Calculated properties

Formula	Symmetry	Method	Remark	Result
Zn15OsC16O48	R-3	r²SCAN	-	net moment per formula unit 0.00 μB
AgNa2Sb	Cmcm	GGA-PBE	-	magnetic moment 0.00 μB per formula unit
W3CrN4	R-3m	PW91	another spin order may be lower	magnetic moment 2.94 μB/formula unit
Nb3Zr	Cmcm	r²SCAN	-	net magnetic moment 0.00 μB/formula unit
CrO3	Pnma	r²SCAN+rVV10	-	total magnetic moment per formula unit 0.00 μB
TbNiBN	P4/nmm	r²SCAN	4f moments left out	total spin moment 0.00 μB/formula unit
PtSr2O4	P-62m	r²SCAN	-	total spin moment 0.00 μB/formula unit
Cu4Te5Se	Pmmn	r²SCAN+rVV10	-	net moment m per formula unit 0.00 μB